Calculated properties

r2SCAN with spin–orbit coupling gives the Nb-Cr-Ru compound Nb3Cr2Ru (P4/mmm, #123) a spin magnetisation of 0.10 T. DFT (r2SCAN) gives a (0 1 0)-oriented ordered Mg0.5Hg0.5S surface (Cm, #8) (terminated by MgHgS2 over MgHgS2, from the bulk band edges) a surface electron affinity of 4.57 eV. DFT (r2SCAN) gives sodium thallium yttrium fluoride (NaTl2YF6) (C2/m, #12) a field gradient Vzz (Na) of 0.153 ×10²¹ V/m², a field gradient's asymmetry (Na) of 0.50, a quadrupole coupling size (Na) of 0.385 MHz, a highest NQR line (Na) of 0.200 MHz, a field gradient Vzz (Tl) of -2.63 ×10²¹ V/m² and a field gradient's asymmetry (Tl) of 0.30. HSE06 with spin–orbit coupling predicts that Ga0.8125In0.1875N/GaN, (10−10) orientation, at the in-plane lattice constant of In0.375Al0.625N (remark: this method failed a lab check: barrier for holes) has a hole barrier from the first layer into the second of 0.049 eV. r2SCAN+U gives magnesium manganese iron oxide (MgMnFeO4) (P4122, #91) a magnetisation of 0.16 T. DFT-PBEsol predicts that the Hf-Zr-Ru-Rh compound Hf2Zr2RuRh3 (Cm, #8) has a formation energy of -0.77 eV per atom. DFT (r2SCAN) predicts that bismuth gallium aluminum oxide (BiGaAl2O6) (C2/c, #15) has a mean Bader charge (Bi) of 2.02 e, a mean Bader charge (Ga) of 1.93 e, a mean Bader charge (Al) of 2.58 e and a mean Bader charge (O) of -1.52 e. r2SCAN with spin–orbit coupling gives barium tetrafluoridobromate(III) (BaBr2F8) (I-4, #82) a valence spin splitting of 8 meV and a conduction spin splitting of 3 meV. DFT (r2SCAN) predicts that a (1 0 -1)-oriented monoclinic tin(II) fluoride surface (terminated by F over F) has an outer atoms move out from slab middle (F) of -1.32 Å. DFT (r2SCAN) predicts that NaBa4Al2B8O18Cl3 (P42nm, #102) has an energy above hull of 0.0 meV/atom, a cohesive energy of 6.28 eV/atom and a density of 3.66 g/cm³. DFT (r2SCAN) gives the La-Mg-Cu-Au compound LaMgCuAu (F-43m, #216) a unscreened plasma energy of free electrons of 5.06 eV, a lowest plasmon of 11.84 eV, a plasmonic quality −ε1/ε2 at 633 nm of 0.61, a sunlight absorbed by an opaque piece of 37 %, a daylight through a 10 nm film of 37 % and a mean interband ε2 from 800 to 2500 nm of 28. LAK predicts that cobalt platinum arsenide (CoPtAs) (P4/nmm, #129) has a density of states within about 0.2 eV of the Fermi level of 0.275 states/eV per atom. DFT (r2SCAN) predicts that the Zr-Ni-Ga compound Zr2NiGa2 (C2/m, #12) has an electrons per atom (filled shells, Ga 4p) of 2.5 and a band centre from the Fermi level (filled shells, Ga 4p) of -2.49 eV. r2SCAN+rVV10 gives Pbcn Mo2C(111) on I4/mmm Ba2ZrS4(001) a shortest distance across of 2.45 Å and an interface dipole of 1.16 eV. DFT (r2SCAN) gives copper manganese gallium selenide (CuMnGaSe3) (Cm, #8) an electrons per atom (filled shells, Cu 3d) of 9.8, a band centre from the valence band top (filled shells, Cu 3d) of -1.74 eV, an electrons per atom (filled shells, Mn 3d) of 5.3, a band centre from the valence band top (filled shells, Mn 3d) of -3.37 eV, an electrons per atom (filled shells, Ga 4s) of 1.1 and a band centre from the valence band top (filled shells, Ga 4s) of -8.00 eV. DFT (r2SCAN) predicts that a (1 2 0)-oriented α-lead(IV) oxide surface (Pbcn, #60) has a surface energy of 1.02 J/m². DFT (r2SCAN) gives the Sc-Zr-Ni compound ScZr2Ni (P4mm, #99) a calculated band gap of 0.00 eV. OFR2 predicts that SbAlO3 (Cm, #8) has a volume of 11.8 Å³ per atom. DFT (r2SCAN) predicts that La2Pt3As (Fmmm) has a nearest neighbours (Pt–As) of 2.48 Å and a nearest neighbours (La–Pt) of 3.23 Å. DFT (r2SCAN) gives Ba2OF2 (Ibam, #72) a shear modulus of 13.1 GPa, a Young's modulus of 35.2 GPa, a Poisson ratio of 0.34, a density of 4.62 g/cm³, a hydrostatic bulk modulus of 29.8 GPa and a universal anisotropy index of 2.5. r2SCAN with spin–orbit coupling predicts that barium lanthanum indium sulfide (BaLa2In2S7) (Pbam, #55) has a undoped carriers of each sign (900 K) of 1.1e+15 per cm³. r2SCAN with HSE06 band edges gives Be on B's site in Rb2SbB3O8 (P21/c) (site 4e at 0.1 0.17 0.71, in the growth that favours it most) a formation energy with Fermi level at valence band top (charge +1) of 1.51 eV, a formation energy with Fermi level at valence band top (charge 0) of 1.84 eV and a formation energy with Fermi level at valence band top (charge -1) of 3.49 eV. r2SCAN+rVV10 gives Te2SO7 (Pmn21, #31) (for T = 300 K) a frequency below which heat is carried (50%) of 41 cm-1 and a frequency below which heat is carried (90%) of 250 cm-1. DFT (r2SCAN) gives Sr3FeN3 (Cmcm) a largest spin moment within a sphere of 2.18 μB. r2SCAN with HSE06 band edges gives Cr at the Zn position in sphalerite zinc(II) selenide (growth conditions giving the lowest defect formation energy) a formation energy with Fermi level at valence band top (charge +2) of 0.00 eV, a formation energy with Fermi level at valence band top (charge +1) of 0.03 eV, a formation energy with Fermi level at valence band top (charge 0) of 0.85 eV and a formation energy with Fermi level at valence band top (charge -1) of 2.88 eV. DFT (r2SCAN) gives gallium orthotantalate (GaTaO4) (Pna21, #33) (for T = 300 K) a lattice thermal conductivity (a) of 3.2 W/(m K), a lattice thermal conductivity (b) of 4.7 W/(m K) and a lattice thermal conductivity (c) of 4.9 W/(m K). hybrid DFT (HSE06) gives neutral interstitial Na in ordered Cs0.5Na0.5PbBr3 (R3, #146) (periodic cell with 30 atoms) a calculated widest gap near the Fermi level of 3.254 eV and a calculated gap between filled and empty levels of 0.000 eV. hybrid DFT (HSE06) gives LiBeP (P63mc) (temperature: 300, grain: 20) a lattice thermal conductivity in its best direction at 300 K by the Boltzmann equation in HSE06 of 13.28 W/(m K), a mean lattice thermal conductivity with one isotope of each element at 300 K by the Boltzmann equation in HSE06 of 13.55 W/(m K), a share of the heat-carrying phonons' scattering that is by four-phonon collisions at 300 K by the Boltzmann equation in HSE06 of 7.4 %, a free path beyond which half of the heat is carried at 300 K by the Boltzmann equation in HSE06 of 21.3 nm, a lattice thermal conductivity along a at 300 K by the Boltzmann equation in HSE06 of 13.25 W/(m K) and a lattice thermal conductivity along b at 300 K by the Boltzmann equation in HSE06 of 13.25 W/(m K). DFT (r2SCAN) gives Sc3Pt4In4 (Immm) a mean Bader basin volume (Sc) of 11.3 Å³, a mean Bader basin volume (Pt) of 25.9 Å³ and a mean Bader basin volume (In) of 19.9 Å³. DFT (r2SCAN) predicts that nickel manganese nitride (Ni2Mn8N9) (Cmmm, #65) (remark: the magnetic order is undecided) has a net magnetic moment of 0.04 μB per atom. r2SCAN+rVV10 predicts that Rb2NaGaSb2 (Ibam) has an elastic constant (C44) of 7.1 GPa, an elastic constant (C55) of 17.3 GPa and an elastic constant (C66) of 8.7 GPa. DFT (r2SCAN) gives ScTaSi2O8 (I-4m2, #119) a volume of 10.3 Å³ per atom.